Calculated properties

According to DFT-r2SCAN, Zr$_{6}$RhIn (R$\bar{3}$) has a mean atomic volume of 21 Å³/atom.